First-principles data

When a sodium-on-barium substitution (Na_Ba) in Ba2Sn (Pnma) (4c site at fractional coordinates (0.15, 0.25, 0.58), growth optimized for forming this defect) is calculated with r2SCAN with HSE06 band edges, the formation energy with Fermi level in mid gap is 0.20 eV.

We ran r2SCAN+rVV10 with HSE06 band edges on Sn on Bi's site in BiPS4 (Ibca) (site 8e at 0 0.25 0.11, in the growth that favours it most) and found that its formation energy with Fermi level in mid gap is 0.58 eV.

We ran r2SCAN with HSE06 band edges on an oxygen-on-nitrogen substitution (O_N) in YWN3 (P2_1/m) (2e site (0.07, 0.25, 0.65), in equilibrium with the decomposition products of the host) (remark: further charges may be stable) and found that its formation energy with Fermi level in mid gap is -0.04 eV.

When N on S's site in Mg4Se3S (Pmn21) (in the growth that favours it most) is calculated with r2SCAN+rVV10 with HSE06 band edges, the formation energy with Fermi level in mid gap is 1.20 eV.

We ran r2SCAN with HSE06 band edges on a tin-on-antimony substitution (Sn_Sb) in marcasite-type RuSb2 (at the defect's most favorable μ limit) (remark: further charges may be stable) and found that its formation energy with Fermi level in mid gap is 0.51 eV.

When a hydrogen interstitial defect (H_i) in anti-Ruddlesden-Popper Ca4Sb2O (I4/mmm) (at the defect's most favorable μ limit) is calculated with r2SCAN+rVV10 with HSE06 band edges, the formation energy with Fermi level in mid gap is 1.45 eV.

We ran r2SCAN with HSE06 band edges on Sn on In's site in La3InO6 (Cmc21) (in the growth that favours it most) and found that its formation energy with Fermi level in mid gap is -0.39 eV.

When a niobium-on-zirconium substitution (Nb_Zr) in Na2Cu2ZrS4 (C2/m) (at the defect's most favorable μ limit) is calculated with r2SCAN with HSE06 band edges, the formation energy with Fermi level in mid gap is 0.65 eV.

When interstitial selenium (Se_i) in rock-salt PbSe (at the defect's most favorable μ limit) is calculated with r2SCAN+rVV10 with HSE06 band edges, the formation energy with Fermi level in mid gap is 1.72 eV.

We ran r2SCAN with HSE06 band edges on a selenium-on-phosphorus substitution (Se_P) in Na3As-type Li3P (at the defect's most favorable μ limit) and found that its formation energy with Fermi level in mid gap is -0.43 eV.

We ran r2SCAN+rVV10 with HSE06 band edges on an antimony vacancy defect (Vac_Sb) in ordered AlSb0.5As0.5 (I-42d) (at the defect's most favorable μ limit) (remark: further charges may be stable) and found that its formation energy with Fermi level in mid gap is 3.41 eV.

When a fluorine-on-oxygen substitution (F_O) in Na8Ga2O7 (P2_1/c) (4e position (0.04, 0.65, 0.61), grown under conditions most conducive to this defect) is calculated with r2SCAN with HSE06 band edges (remark: further charges may be stable), the formation energy with Fermi level in mid gap is -0.04 eV.